Simulation summary

FeAlF5 [Immm] was studied in DFT-PBEsol, where its volume of the conventional unit cell equals 164.6 Å³ and its number of atoms in the cell equals 14.
GaAl2P2As [P3m1] was studied in MS2, where its volume of the conventional unit cell equals 128.2 Å³ and its number of formula units Z equals 1.
CsBa2YI8 [P2/m] was studied in r2SCAN+rVV10, where its volume of the conventional unit cell (12 atoms) equals 611.2 Å³.
HfZrPd [P4/nmm] was studied in DFT-PBEsol, where its volume of the conventional unit cell (18 atoms) equals 344.5 Å³.